First-principles data

We ran SevenNet-0 (machine-learned potential) on YScTa2O8 (P2) and found that its Voigt–Reuss–Hill shear modulus is 53.90 GPa, its VRH Young's modulus is 143.8 GPa, its highest Γ-point phonon frequency of the simulation cell is 784.6 1/cm, its ΔH_mix relative to YTaO₄ (P2/c) and ScTaO₄ (P2/c) is 12.40 meV per atom, its polycrystalline Poisson's ratio ν (Hill average) is 0.334 and its longitudinal sound velocity v_l (polycrystalline) is 5.621 km/s.